Simulation summary

Ca2AgBiSe4 (P2/m, no. 10) | r2SCAN+rVV10 | hole eff. mass (b direction): 0.29 m_e | hole mass along an axis tilted 7° from [101]: 0.66 m_e | hole mass along an axis tilted 7° from [10−1]: 8.7 m_e
FeTi3S6 (P-31c, no. 163) | HSE06 hybrid DFT | effective mass of holes m_h along the highest-mass direction: 1.1 m_e | density-of-states mass m_d* for holes: 1.6 m_e | effective density of states for holes at T = 300 K: 5.1e+19 cm⁻³
Cu3Al(100) on a HgCdTe2(100) [zincblende (110)] substrate | r2SCAN+rVV10 | minimum distance across the interface d_min: 2.55 Å | interfacial dipole: 0.601 eV
Al(110) on a CsAu(110) substrate | r2SCAN+rVV10 (remark: this method failed a lab check: work of separation) | work of separation (WoS): 1.07 J/m²
HfTaMoO6 (P-31c) | HSE06 hybrid DFT | magnitude of the largest Mo magnetic moment within atomic spheres: 1.83 Bohr magnetons
amorphous Ge38Se62 | r2SCAN+rVV10 (remark: a learned potential made the glass; this method failed its lab check; its conductivities tend to be low) | Allen–Feldman thermal conductivity κ_AF at T = 100 K: 0.154 W m⁻¹ K⁻¹ | Allen–Feldman thermal conductivity κ_AF at T = 150 K: 0.166 W m⁻¹ K⁻¹ | Allen–Feldman thermal conductivity κ_AF at T = 200 K: 0.171 W m⁻¹ K⁻¹ | Allen–Feldman thermal conductivity κ_AF at T = 250 K: 0.174 W m⁻¹ K⁻¹ | Allen–Feldman thermal conductivity κ_AF at T = 400 K: 0.177 W m⁻¹ K⁻¹ | Allen–Feldman thermal conductivity κ_AF at T = 500 K: 0.178 W m⁻¹ K⁻¹
ScPtGaGe (C2/m, no. 12) | r2SCAN meta-GGA | scandium electric field gradient (V_zz): 1.81 ×10²¹ V/m² | EFG asymmetry parameter η at the Sc site: 0.96 | absolute value of eQV_zz/h at the scandium nucleus: 9.64 MHz | highest Sc NQR frequency: 1.86 MHz | gallium electric field gradient (V_zz): 2.48 ×10²¹ V/m² | EFG asymmetry parameter η at the Ga site: 0.96
Cu2CdGeTe4 (I-42m), (001) surface | r2SCAN+rVV10 | valence band maximum below the vacuum level: 4.83 eV
BiSbSTe2 (Cm, no. 8) | SevenNet-0+D3(BJ) (machine-learned potential) | atomic volume: 29.8 Å3/atom
marcasite FeS2, (101) face, spin polarization neglected | r2SCAN meta-GGA | specific surface energy: 0.99 J/m²
Sb2TeSe2 (R3m, no. 160), Sb_i center | r2SCAN+rVV10 with HSE06 band edges (remark: further charges may be stable) | E(+1/+3) - E_VBM: 0.49 eV | E_CBM - E(+1/+3): 0.16 eV
LaPdAuSn (P-3m1, no. 164) | r2SCAN meta-GGA | DOS(E_F): 0.65 per eV per atom